Calculated properties

We ran r2SCAN on Ag2LiO4P (space group I-4, #82) and found that its average Bader volume per Li atom is 2.9 Å³, its average Bader volume per Ag atom is 18.6 Å³, its average Bader volume per P atom is 2.8 Å³ and its average Bader volume per O atom is 13.8 Å³.

We ran r2SCAN on MgScZn2 (space group Fm-3m, #225) and found that its nearest-neighbour Mg–Zn distance is 2.83 Å and its nearest-neighbour Sc–Zn distance is 2.83 Å.